compound; space group; functional; result
PtTi2V; P4/mmm, No. 123; rev-vdW-DF2; "unit cell volume 60.47 Å³; number of formula units Z 1"
RhTa; P4/nmm, No. 129; PBEsol; "unit cell volume (4 atoms) 63.00 Å³; volume per atom 15.75 Å³"